[r²SCAN+rVV10] (ZrO2)0.913(Al2O3)0.087 glass (remark: a learned potential made the glass; this method failed its lab check; its conductivities tend to be low): Allen-Feldman thermal conductivity (600 K) = 1.22 W/(m K)
[r²SCAN+rVV10] Ge43Si20Se37 glass (at.%) (remark: a learned potential made the glass; this method failed its lab check; its conductivities tend to be low): Allen-Feldman thermal conductivity (600 K) = 0.231 W/(m K)
[r²SCAN+rVV10] Ge48Te12Se40 glass (at.%) (remark: a learned potential made the glass; this method failed its lab check; its conductivities tend to be low): Allen-Feldman thermal conductivity (100 K) = 0.168 W/(m K), Allen-Feldman thermal conductivity (150 K) = 0.179 W/(m K), Allen-Feldman thermal conductivity (200 K) = 0.184 W/(m K), Allen-Feldman thermal conductivity (250 K) = 0.186 W/(m K), Allen-Feldman thermal conductivity (400 K) = 0.189 W/(m K), Allen-Feldman thermal conductivity (500 K) = 0.190 W/(m K)
[r²SCAN+rVV10] amorphous Ta64Si36 oxide (remark: a learned potential made the glass; this method failed its lab check; its conductivities tend to be low): Allen-Feldman thermal conductivity (600 K) = 0.722 W/(m K)
[r²SCAN+rVV10] amorphous Ti30Nb26Ta24Hf20 oxide (remark: a learned potential made the glass; this method failed its lab check; its conductivities tend to be low): Allen-Feldman thermal conductivity (600 K) = 0.943 W/(m K)
[r²SCAN+rVV10] amorphous Si75Zr25 oxynitride with 40% N (remark: a learned potential made the glass; this method failed its lab check; its conductivities tend to be low): Allen-Feldman thermal conductivity (600 K) = 1.10 W/(m K)
[r²SCAN+rVV10] amorphous Ta88Sc12 oxide (remark: a learned potential made the glass; this method failed its lab check; its conductivities tend to be low): Allen-Feldman thermal conductivity (600 K) = 0.826 W/(m K)
[r²SCAN+rVV10] C48Si39N13 glass (mass density 2.506 g cm⁻³) (remark: a learned potential made the glass; this method failed its lab check; its conductivities tend to be low): Allen-Feldman thermal conductivity (600 K) = 1.36 W/(m K)
[r²SCAN+rVV10] O60Y40 glass (remark: a learned potential made the glass; this method failed its lab check; its conductivities tend to be low): Allen-Feldman thermal conductivity (600 K) = 1.03 W/(m K)
[r²SCAN+rVV10] amorphous Si44Se56 (remark: a learned potential made the glass; this method failed its lab check; its conductivities tend to be low): Allen-Feldman thermal conductivity (100 K) = 0.145 W/(m K), Allen-Feldman thermal conductivity (150 K) = 0.163 W/(m K), Allen-Feldman thermal conductivity (200 K) = 0.173 W/(m K), Allen-Feldman thermal conductivity (250 K) = 0.180 W/(m K), Allen-Feldman thermal conductivity (400 K) = 0.189 W/(m K), Allen-Feldman thermal conductivity (500 K) = 0.191 W/(m K)
[r²SCAN+rVV10] amorphous Zn56Sn34W10 oxide (remark: a learned potential made the glass; this method failed its lab check; its conductivities tend to be low): Allen-Feldman thermal conductivity (100 K) = 0.432 W/(m K), Allen-Feldman thermal conductivity (150 K) = 0.566 W/(m K), Allen-Feldman thermal conductivity (200 K) = 0.656 W/(m K), Allen-Feldman thermal conductivity (250 K) = 0.717 W/(m K), Allen-Feldman thermal conductivity (400 K) = 0.813 W/(m K), Allen-Feldman thermal conductivity (500 K) = 0.841 W/(m K)
[r²SCAN+rVV10] (Al2O3)0.246(BaO)0.435(La2O3)0.203(SiO2)0.116 glass (remark: a learned potential made the glass; this method failed its lab check; its conductivities tend to be low): Allen-Feldman thermal conductivity (100 K) = 0.341 W/(m K), Allen-Feldman thermal conductivity (150 K) = 0.443 W/(m K), Allen-Feldman thermal conductivity (200 K) = 0.512 W/(m K), Allen-Feldman thermal conductivity (250 K) = 0.557 W/(m K), Allen-Feldman thermal conductivity (400 K) = 0.627 W/(m K), Allen-Feldman thermal conductivity (500 K) = 0.648 W/(m K)
[r²SCAN+rVV10] amorphous Si40La37Al23 oxide (remark: a learned potential made the glass; this method failed its lab check; its conductivities tend to be low): Allen-Feldman thermal conductivity (100 K) = 0.361 W/(m K), Allen-Feldman thermal conductivity (150 K) = 0.484 W/(m K), Allen-Feldman thermal conductivity (200 K) = 0.570 W/(m K), Allen-Feldman thermal conductivity (250 K) = 0.631 W/(m K), Allen-Feldman thermal conductivity (400 K) = 0.735 W/(m K), Allen-Feldman thermal conductivity (500 K) = 0.771 W/(m K)
[r²SCAN+rVV10] Ge32As38Te30 glass (at.%) (remark: a learned potential made the glass; this method failed its lab check; its conductivities tend to be low): Allen-Feldman thermal conductivity (600 K) = 0.167 W/(m K)
[r²SCAN+rVV10] amorphous Al58Si22Sr20 oxide (remark: a learned potential made the glass; this method failed its lab check; its conductivities tend to be low): Allen-Feldman thermal conductivity (600 K) = 1.05 W/(m K)
[r²SCAN+rVV10] (TiO2)0.675(Bi2O3)0.325 glass (remark: a learned potential made the glass; this method failed its lab check; its conductivities tend to be low): Allen-Feldman thermal conductivity (600 K) = 0.856 W/(m K)
[r²SCAN+rVV10] O57.14Ga28.57Zn14.29 glass (remark: a learned potential made the glass; this method failed its lab check; its conductivities tend to be low): Allen-Feldman thermal conductivity (100 K) = 0.480 W/(m K), Allen-Feldman thermal conductivity (150 K) = 0.625 W/(m K), Allen-Feldman thermal conductivity (200 K) = 0.719 W/(m K), Allen-Feldman thermal conductivity (250 K) = 0.783 W/(m K), Allen-Feldman thermal conductivity (400 K) = 0.883 W/(m K), Allen-Feldman thermal conductivity (500 K) = 0.913 W/(m K)
[r²SCAN+rVV10] amorphous Al56Lu33Si11 oxynitride with 50% N (remark: a learned potential made the glass; this method failed its lab check; its conductivities tend to be low): Allen-Feldman thermal conductivity (100 K) = 0.319 W/(m K), Allen-Feldman thermal conductivity (150 K) = 0.490 W/(m K), Allen-Feldman thermal conductivity (200 K) = 0.628 W/(m K), Allen-Feldman thermal conductivity (250 K) = 0.731 W/(m K), Allen-Feldman thermal conductivity (400 K) = 0.908 W/(m K), Allen-Feldman thermal conductivity (500 K) = 0.966 W/(m K)
[r²SCAN+rVV10] (Al2O3)0.307(HfO2)0.261(ZrO2)0.248(SiO2)0.183 glass (remark: a learned potential made the glass; this method failed its lab check; its conductivities tend to be low): Allen-Feldman thermal conductivity (600 K) = 1.13 W/(m K)
[r²SCAN+rVV10] (Al2O3)0.6(Ta2O5)0.4 glass (remark: a learned potential made the glass; this method failed its lab check; its conductivities tend to be low): Allen-Feldman thermal conductivity (600 K) = 0.986 W/(m K)
[r²SCAN+rVV10] Ge35Sb32Te33 glass (at.%) (remark: a learned potential made the glass; this method failed its lab check; its conductivities tend to be low): Allen-Feldman thermal conductivity (100 K) = 0.154 W/(m K), Allen-Feldman thermal conductivity (150 K) = 0.160 W/(m K), Allen-Feldman thermal conductivity (200 K) = 0.163 W/(m K), Allen-Feldman thermal conductivity (250 K) = 0.164 W/(m K), Allen-Feldman thermal conductivity (400 K) = 0.166 W/(m K), Allen-Feldman thermal conductivity (500 K) = 0.166 W/(m K)
[r²SCAN+rVV10] Ag15Sb35Se50 glass (at.%) (remark: a learned potential made the glass; this method failed its lab check; its conductivities tend to be low): Allen-Feldman thermal conductivity (100 K) = 0.165 W/(m K), Allen-Feldman thermal conductivity (150 K) = 0.176 W/(m K), Allen-Feldman thermal conductivity (200 K) = 0.180 W/(m K), Allen-Feldman thermal conductivity (250 K) = 0.182 W/(m K), Allen-Feldman thermal conductivity (400 K) = 0.184 W/(m K), Allen-Feldman thermal conductivity (500 K) = 0.185 W/(m K)
[r²SCAN+rVV10] C63H22Si9N6 glass (mass density 2.760 g cm⁻³) (remark: a learned potential made the glass; the glass is under strong stress; this method failed its lab check; its conductivities tend to be low): Allen-Feldman thermal conductivity (600 K) = 2.04 W/(m K)
[r²SCAN+rVV10] amorphous Si53Zr21La14P12 oxide (remark: a learned potential made the glass; this method failed its lab check; its conductivities tend to be low): Allen-Feldman thermal conductivity (100 K) = 0.363 W/(m K), Allen-Feldman thermal conductivity (150 K) = 0.477 W/(m K), Allen-Feldman thermal conductivity (200 K) = 0.555 W/(m K), Allen-Feldman thermal conductivity (250 K) = 0.612 W/(m K), Allen-Feldman thermal conductivity (400 K) = 0.715 W/(m K), Allen-Feldman thermal conductivity (500 K) = 0.754 W/(m K)